Computed values

aragonite calcium carbonate, vacant O site (VO), 8d site (0.09, 0.03, 0.82) by r²SCAN with HSE06 band edges => ZPL (e⁻ capture at q = +1) 3.75 eV, Franck–Condon relaxation energy on electron trapping by the +1 charge state 1.94 eV, average phonon energy for electron capture in charge state +1 103 meV, lower bound on the HR factor for electron capture at charge +1 18.8, configuration-coordinate crossing-point barrier for electron capture by the +1 charge state 0.42 eV, emission peak energy for radiative electron capture in charge state +1 1.81 eV